Simulation summary

formula & space group & system & functional & figure of merit zT at 900 K and optimal hole doping, with κl scaled from its 300 K value \\
\hline
Cd2GeSiP4 & I-4 & temperature: 900, bands: hse06, carriers: holes, doping: 19 & derived from AMSET without the carriers' screening of phonons (r²SCAN's bands fitted to HSE06's, with spin-orbit coupling), and from the phonons' Boltzmann equation (r²SCAN) & 0.59 \\